Simulation summary

copper tantalum oxide (CuTaO$_3$) in R$\bar{3}$c, No. 167, temperature: 300 | HSE06 | lattice thermal conductivity in its best direction at 300 K by the Boltzmann equation in HSE06: 6.25 W/(m K) | mean lattice thermal conductivity with one isotope of each element at 300 K by the Boltzmann equation in HSE06: 5.64 W/(m K) | share of the heat-carrying phonons' scattering that is by four-phonon collisions at 300 K by the Boltzmann equation in HSE06: 17.6 % | free path beyond which half of the heat is carried at 300 K by the Boltzmann equation in HSE06: 10.8 nm | lattice thermal conductivity along a at 300 K by the Boltzmann equation in HSE06: 5.30 W/(m K) | lattice thermal conductivity along b at 300 K by the Boltzmann equation in HSE06: 5.30 W/(m K)
La$_4$As$_2$SeS in Imma, No. 74 | r²SCAN+rVV10 | absorption of a small sphere in water (400 to 700 nm): 9.2 μm²/μm³ | absorption of a small sphere in water (700 to 1350 nm): 23 μm²/μm³
alpha-quartz SiO$_2$, C-Na pair (C$_{\mathrm{Si}}$–Na$_{\mathrm{i}}$) | r2SCAN (remark: the host may rearrange around C_Si–Na_i(-1); C_Si–Na_i can rearrange into a lower defect; the host may rearrange around Na_i(-1)) | binding energy (positive if they attract) (C_Si(0) + Na_i(-1) → C_Si–Na_i(-1)): 2.19 eV
Ba$_3$In$_2$SnBi$_6$ intermetallic in P$\bar{3}$m1, No. 164 | r²SCAN+rVV10 | states at the Fermi level per eV per atom of its element (Ba 5d): 0.33 | states at the Fermi level per eV per atom of its element (In 5s): 0.021 | states at the Fermi level per eV per atom of its element (In 5p): 0.42 | states at the Fermi level per eV per atom of its element (Sn 5s): 0.069 | states at the Fermi level per eV per atom of its element (Sn 5p): 0.32 | states at the Fermi level per eV per atom of its element (Bi 6s): 0.041
Ag$_2$AuIn intermetallic in I4/mmm, No. 139 | r2SCAN | states at Fermi level with spin-orbit coupling: 0.27 per eV per atom
NaCl-type TmN(110) slab, outermost layer a half-occupied layer of TmN, subsurface TmN, from the bulk band edges | HSE06 (remark: 4f levels left out) | surface electron affinity: 2.9 eV
TlHIF7 in P-1 | r2SCAN | field gradient Vzz (Tl): 4.76 ×10²¹ V/m² | field gradient's asymmetry (Tl): 0.85 | field gradient Vzz (H): 1.41 ×10²¹ V/m² | field gradient's asymmetry (H): 0.01 | quadrupole coupling size (H): 0.097 MHz | highest NQR line (H): 0.073 MHz
In in R$\bar{3}$m, No. 166 | PBEsol | density: 7.329 g/cm³ | mean distance to the nearest neighbour: 3.159 Å | lattice constant a: 3.528 Å | lattice constant c: 7.243 Å | mean distance from In to its 6 nearest neighbours: 3.159 Å; vs measured: In (phase not stated): density 7.28 g/cm³ (4.2 K)